At the r²SCAN+rVV10, with independent particles level, TaAsSe [Immm] shows a film's extinction coefficient k at 365 nm of 2.41 and a film's refractive index n at 365 nm of 3.52. According to r2SCAN meta-GGA, Zr6CO2 [P-31m] has a resistivity times mean free path along worst axis of 17.4 ×10⁻¹⁶ Ω m². According to r2SCAN meta-GGA, CuAgGa [C2/m] has an interband ε2 (3 eV) of 10 and an interband ε2 (5 eV) of 5.1. According to DFT-LDA, ZnCN2 [P63/mmc] has a mean electron effective mass of 0.45 m_e. According to r2SCAN meta-GGA, Zr3Al3C5 [P63/mmc] has a nearest neighbours (Al–C) of 1.93 Å and a nearest neighbours (Zr–C) of 2.30 Å. According to HISS, NaAgAl2S4 [I-4] (-1% biaxial strain in the (001) plane) has a lowest optical phonon at the zone centre (negative if imaginary) of 64.66 cm⁻¹. According to r2SCAN meta-GGA, Pd3Cu2Au2 [C2/m] (remark: metallic, and in good metals electrons carry most of the heat) has a bulk over shear modulus of 3.90, a longitudinal sound speed of 4.10 km/s, a transverse sound speed of 1.79 km/s, a mean sound speed of 2.02 km/s, a Debye temperature of 246 K and a minimum lattice thermal conductivity of 0.71 W/(m K). According to r²SCAN with independent particles and HSE06's gap, at 589 nm, Be2In2Si2O7 [Pc] has a birefringence at 589 nm, if that lies below the direct gap of 0.344 and a refractive index at 589 nm, if that lies below the direct gap of 2.06. At the r²SCAN+rVV10 shifted to the HSE06 gap level, C19H20Ru [P-1] shows a refractive index at long wavelengths of 1.92, an electronic permittivity of 3.68, a refractive index at 589 nm of 1.99, a birefringence at long wavelengths of 0.135, a birefringence at 589 nm of 0.205 and a Abbe number of 14. At the r2SCAN meta-GGA level, Sr3CaCu2O6 [Cm] shows a volume of 14.0 Å³/atom. According to r2SCAN meta-GGA, Rh5Ir2Pt5 [C2/m] has an interband ε2 (0.5 eV) of 177, an interband ε2 (0.75 eV) of 93, an interband ε2 (1 eV) of 62, an interband ε2 (1.25 eV) of 47, an interband ε2 (1.5 eV) of 39 and an interband ε2 (2 eV) of 28. According to r2SCAN meta-GGA, HfTa2Fe3 [P4/mmm] has a field gradient Vzz (Hf) of -10.6 ×10²¹ V/m², a field gradient's asymmetry (Hf) of 0.00, a quadrupole coupling size (Hf) of 865 MHz, a highest NQR line (Hf) of 185 MHz, a field gradient Vzz (Ta) of 8.00 ×10²¹ V/m² and a field gradient's asymmetry (Ta) of 0.00. According to HSE06 hybrid DFT, a neutral Sn-on-Mg antisite in MgGa2SnO6 [R3] (40-atom cell) has a computed widest gap near the Fermi level of 3.095 eV and a computed gap between filled and empty levels of 1.153 eV. At the r2SCAN meta-GGA level, an antimony-for-bismuth substitution in LuBiO3 [R3c] (12.5% Sb doping) shows a computed widest gap near the Fermi level of 3.335 eV and a computed gap between filled and empty levels of 3.335 eV. According to r²SCAN with HSE06 band edges, an α-FeSi2/Si (100) Schottky contact, with Ga segregation (remark: this method failed its lab check) has an electron barrier of 0.73 eV and a hole barrier of 0.39 eV. At the r2SCAN meta-GGA level, SrCa2Mg2In2 [R-3m] shows a unscreened plasma energy of free electrons of 1.95 eV, a least unscreened plasma energy over polarisations of 1.86 eV, a lowest plasmon of 10.40 eV, a plasmonic quality −ε1/ε2 at 633 nm of 0.19, a sunlight absorbed by an opaque piece of 45 % and a daylight through a 10 nm film of 26 %. According to DFT (PBEsol), Ga4Al2BP7 [R3m] (remark: doubtful) has a lattice thermal conductivity along the c axis at 300 K of 14.65 W/(m K). At the r²SCAN+U level, Ag2MnF6 [C2/m] (remark: has imaginary modes) shows a highest phonon frequency of 647 cm-1 and a highest longitudinal phonon frequency at gamma of 633 cm-1. According to r²SCAN+rVV10, an orthorhombic CaTiO3 (001)/cubic GaAs (110) stack has a work of separation of 1.24 J/m², a shortest distance across of 1.97 Å and an interface dipole of -1.74 eV. According to HSE06 hybrid DFT, Mg2SnSe4 [Fd-3m] has a computed smallest direct gap of 0.499 eV. According to HSE06 hybrid DFT, F on O's site next to Li on Be's site in wurtzite BeO [P63mc] has a binding energy (positive if they attract) (Fermi level at the valence band's top) of 0.49 eV, a binding energy (positive if they attract) (Fermi level at mid-gap) of 1.24 eV and a binding energy (positive if they attract) (between neutral defects) of 8.58 eV. According to HSE06 hybrid DFT, CaZrN2 [R-3m] has a formation energy of -1.61 eV/atom. According to r²SCAN+rVV10, amorphous In61Zn39 oxide (remark: a learned potential made the glass; this method failed its lab check; its conductivities tend to be low) has a Allen-Feldman thermal conductivity (100 K) of 0.462 W/(m K), a Allen-Feldman thermal conductivity (150 K) of 0.596 W/(m K), a Allen-Feldman thermal conductivity (200 K) of 0.686 W/(m K), a Allen-Feldman thermal conductivity (250 K) of 0.747 W/(m K), a Allen-Feldman thermal conductivity (400 K) of 0.836 W/(m K) and a Allen-Feldman thermal conductivity (500 K) of 0.862 W/(m K). At the r2SCAN meta-GGA level, Ti8C3N3S2 [P-3m1] shows a unscreened plasma energy of free electrons of 2.77 eV, a least unscreened plasma energy over polarisations of 2.38 eV, a lowest plasmon of 16.74 eV, a plasmonic quality −ε1/ε2 at 633 nm of 0.60, a sunlight absorbed by an opaque piece of 41 % and a daylight through a 10 nm film of 39 %.